DFT results

h-BN (space group P63/mmc), at 600 K by r2SCAN+rVV10 => frequency at which the normalised accumulated lattice thermal conductivity for 100 nm crystallites reaches 50% 584 cm-1, frequency at which the normalised accumulated lattice thermal conductivity for 100 nm crystallites reaches 90% 867 cm-1
K2Pd2USe4 (potassium palladium uranium selenide) (space group No. 12), 300 K by r2SCAN+rVV10 => frequency at which the normalised accumulated lattice thermal conductivity for 100 nm crystallites reaches 50% 36 cm-1, frequency at which the normalised accumulated lattice thermal conductivity for 100 nm crystallites reaches 90% 105 cm-1
YS2 (yttrium sulfide) (space group No. 14), 600 K by r²SCAN => frequency at which the normalised accumulated lattice thermal conductivity for 100 nm crystallites reaches 50% 76 cm-1, frequency at which the normalised accumulated lattice thermal conductivity for 100 nm crystallites reaches 90% 178 cm-1
PbBi2Nb2O9 (space group Cmc21), at 300 K by r²SCAN => frequency at which the normalised accumulated lattice thermal conductivity for 100 nm crystallites reaches 50% 128 cm-1, frequency at which the normalised accumulated lattice thermal conductivity for 100 nm crystallites reaches 90% 525 cm-1
YBr3 (yttrium bromide) (space group No. 148), 300 K by r2SCAN+rVV10 => frequency at which the normalised accumulated lattice thermal conductivity for 100 nm crystallites reaches 50% 31 cm-1, frequency at which the normalised accumulated lattice thermal conductivity for 100 nm crystallites reaches 90% 99 cm-1
BaMg2O3 (barium magnesium oxide) (space group No. 71), 600 K by r²SCAN => frequency at which the normalised accumulated lattice thermal conductivity for 100 nm crystallites reaches 50% 211 cm-1, frequency at which the normalised accumulated lattice thermal conductivity for 100 nm crystallites reaches 90% 429 cm-1
Rb4La3CeSe8 (space group R-3m), at 300 K by r2SCAN+rVV10 => frequency at which the normalised accumulated lattice thermal conductivity for 100 nm crystallites reaches 50% 56 cm-1, frequency at which the normalised accumulated lattice thermal conductivity for 100 nm crystallites reaches 90% 110 cm-1
Cs3AuGe4 (cesium gold germanide) (space group No. 59), 300 K by r²SCAN => frequency at which the normalised accumulated lattice thermal conductivity for 100 nm crystallites reaches 50% 23 cm-1, frequency at which the normalised accumulated lattice thermal conductivity for 100 nm crystallites reaches 90% 58 cm-1
Ta-Fe-Pt-Sn compound Ta2FePtSn2 (space group No. 122), 600 K by r²SCAN => frequency at which the normalised accumulated lattice thermal conductivity for 100 nm crystallites reaches 50% 66 cm-1, frequency at which the normalised accumulated lattice thermal conductivity for 100 nm crystallites reaches 90% 136 cm-1
quartz-type BAsO4 (space group No. 152), 300 K by r²SCAN => frequency at which the normalised accumulated lattice thermal conductivity for 100 nm crystallites reaches 50% 94 cm-1, frequency at which the normalised accumulated lattice thermal conductivity for 100 nm crystallites reaches 90% 206 cm-1
kieserite-type MnSeO4·H2O, 300 K by r2SCAN+U => frequency at which the normalised accumulated lattice thermal conductivity for 100 nm crystallites reaches 50% 63 cm-1
NdHO (space group P4/nmm), at 600 K by r²SCAN => frequency at which the normalised accumulated lattice thermal conductivity for 100 nm crystallites reaches 50% 72 cm-1, frequency at which the normalised accumulated lattice thermal conductivity for 100 nm crystallites reaches 90% 154 cm-1
Ca3TeO6 (space group No. 148), 300 K by r²SCAN => frequency at which the normalised accumulated lattice thermal conductivity for 100 nm crystallites reaches 50% 80 cm-1, frequency at which the normalised accumulated lattice thermal conductivity for 100 nm crystallites reaches 90% 280 cm-1
SrCaGe (strontium calcium germanide) (space group No. 62), 600 K by r²SCAN => frequency at which the normalised accumulated lattice thermal conductivity for 100 nm crystallites reaches 50% 50 cm-1, frequency at which the normalised accumulated lattice thermal conductivity for 100 nm crystallites reaches 90% 114 cm-1
SrY2Se4 (strontium yttrium selenide) (space group No. 63), 600 K by r2SCAN+rVV10 => frequency at which the normalised accumulated lattice thermal conductivity for 100 nm crystallites reaches 50% 65 cm-1, frequency at which the normalised accumulated lattice thermal conductivity for 100 nm crystallites reaches 90% 176 cm-1
MgP2O6 (space group No. 15), 600 K by r²SCAN => frequency at which the normalised accumulated lattice thermal conductivity for 100 nm crystallites reaches 50% 89 cm-1, frequency at which the normalised accumulated lattice thermal conductivity for 100 nm crystallites reaches 90% 526 cm-1
CuMgInTe3 (copper magnesium indium telluride) (space group No. 8), 300 K by r2SCAN+rVV10 => frequency at which the normalised accumulated lattice thermal conductivity for 100 nm crystallites reaches 50% 40 cm-1, frequency at which the normalised accumulated lattice thermal conductivity for 100 nm crystallites reaches 90% 80 cm-1
TlSmTe2 (thallium samarium telluride) (space group No. 166), 300 K by r2SCAN+rVV10 => frequency at which the normalised accumulated lattice thermal conductivity for 100 nm crystallites reaches 50% 32 cm-1, frequency at which the normalised accumulated lattice thermal conductivity for 100 nm crystallites reaches 90% 117 cm-1
LaCN2F (space group No. 11), 300 K by r²SCAN => frequency at which the normalised accumulated lattice thermal conductivity for 100 nm crystallites reaches 50% 68 cm-1, frequency at which the normalised accumulated lattice thermal conductivity for 100 nm crystallites reaches 90% 232 cm-1
YPb2SbO6 (space group No. 15), 300 K by r²SCAN => frequency at which the normalised accumulated lattice thermal conductivity for 100 nm crystallites reaches 50% 51 cm-1, frequency at which the normalised accumulated lattice thermal conductivity for 100 nm crystallites reaches 90% 246 cm-1